DFT results

Crystal, Space group, Theory, Remark, Result
SrLaAgZn, Pm, PET-MAD-S 1.6 (machine-learned potential), doubtful: it relaxed to a cell whose proportions differ from the given one's by over 8%, unit cell volume 116.7 Å³; number of atoms in the cell 4; volume per atom 29.17 Å³
RhCo6Ni5, #156, MACE-MPA-0 (machine-learned potential), -, conventional cell volume (12 atoms) 135.8 Å³; volume per atom 11.31 Å³